Simulation summary

When L10 platinum manganese is calculated with BLYP, the energy of formation is -0.49 eV/atom.